Simulation summary

Mg₂TiAl₅ (#139)
functional: r²SCAN
width of hyperbolic range: 0.00 eV
mean interband ε2 from 800 to 2500 nm: 46

Ca₂Au₃InAl₄ (#115)
functional: r²SCAN
width of hyperbolic range: 0.00 eV
mean interband ε2 from 800 to 2500 nm: 29

Sr₂Ir₃CuAs₄ (#115)
functional: r²SCAN
width of hyperbolic range: 0.00 eV
mean interband ε2 from 800 to 2500 nm: 34

La₄AuIn (#11)
functional: r²SCAN
width of hyperbolic range: 0.00 eV
mean interband ε2 from 800 to 2500 nm: 45